* RbCdF3 in R-3c: HSE computed E_g 5.28 eV
* Co5Mg in P-62m, hexagonal: PBEsol+DMFT computed E_g 0.00 eV
* C14H28N12O10 in P-1, triclinic: HSE computed E_g 5.69 eV
* Al2Pd in Fm-3m, cubic, 8 GPa: LDA computed E_g 0.00 eV